Computed values

## BaSrTiSnO$_6$ (Pmmm, #47)
r2SCAN results
formation energy: -3.0 eV atom⁻¹